Simulation summary

r2SCAN+SOC run on V5CoIr4 (P4/mmm) finished: total spin magnetisation (μ₀M_spin) = 0.18 T
r2SCAN+SOC run on MgCr2SnSe6 (R3) finished: total spin magnetisation (μ₀M_spin) = 0.32 T